Calculated properties

compound & space group & case & functional & 50% thermal conductivity accumulation frequency at 100 nm grain size [cm-1] & 90% thermal conductivity accumulation frequency at 100 nm grain size [cm-1] \\
\hline
triclinic NiZnP$_{2}$O$_{7}$ & P$\bar{1}$, no. 2 & at 300 K & r2SCAN+U & 76 & 236 \\